GdCo$_5$P$_3$ (space group Pnma) by r2SCAN meta-GGA → phosphorus 3p band centre (filled states only, Fermi level at zero) -5.20 eV
La$_2$Cr$_2$C$_3$ (space group C2/m) by r2SCAN meta-GGA → carbon 2p band centre (filled states only, Fermi level at zero) -3.32 eV